Calculated properties

Calculations on SrB<sub>2</sub>Se<sub>6</sub> (Cmc2<sub>1</sub>) with r2SCAN and r2SCAN+rVV10 yield a refractive indices for light polarised (along a) of 2.594, a refractive indices for light polarised (along b) of 2.317 and a refractive indices for light polarised (along c) of 2.205.